Computed values

r2SCAN+rVV10 run on Sc2SeTe2 [C2/c] finished: conventional cell volume = 1120 Å³, number of formula units Z = 8
r2SCAN run on AsKSn [P6_3mc] finished: conventional cell volume = 190.0 Å³, number of formula units Z = 2, volume per atom = 31.67 Å³
vdW-DF3-opt1 run on BiFeLa3 [R3m] finished: conventional cell volume (hexagonal axes, 15 atoms) = 427.4 Å³
PBE run on CsRh2BiSb [I4mm] finished: conventional cell volume = 294.1 Å³, number of atoms in the cell = 10